| formula | symmetry | method | theoretical lowest direct G₀W₀ quasiparticle gap including SOC [eV] | theoretical offset of the smallest direct gap above the band gap in G0W0 with SOC [eV] |
|---|---|---|---|---|
| AgNbO₃ | R-3 | G₀W₀@r2SCAN (with r2SCAN's spin-orbit coupling added) | 3.92 | 0.04 |
| In₂AsP | P-4m2 | G₀W₀@r2SCAN (with r2SCAN's spin-orbit coupling added) | 0.83 | 0.00 |
| MgAlSiP₃ | Cc | G₀W₀@r2SCAN | 2.47 | 0.14 |
| BaV2O6 | C222 | G₀W₀@r2SCAN (with r2SCAN's spin-orbit coupling added) | 5.16 | 0.06 |
| CsBi₂VO₆ | Pca2₁ | G₀W₀@r2SCAN (with r2SCAN's spin-orbit coupling added) | 4.06 | 0.00 |
| GeSiO₄ | I-4 | G₀W₀@r2SCAN (with r2SCAN's spin-orbit coupling added) | 8.69 | 0.05 |
| ScGa₂RhO₆ | Cm | G₀W₀@r2SCAN (with r2SCAN's spin-orbit coupling added) | 3.40 | 0.11 |
| alpha-quartz SiO₂ | - | G₀W₀@r2SCAN | 10.06 | 0.31 |